Ba2LaO6Pd (Fm-3m) by r2SCAN+rVV10 -> unit-cell volume 620.6 Å³, number of formula units Z 4, volume per atom 15.51 Å³
Gd2InZn (Fm-3m) by PBE -> unit-cell volume 412.6 Å³, number of formula units Z 4
Al5CuMo2 (P4/mmm) by LDA -> unit-cell volume (8 atoms) 112.8 Å³, volume per atom 14.10 Å³
As3Ga4P (P-43m) by r2SCAN -> unit-cell volume 176.8 Å³, number of formula units Z 1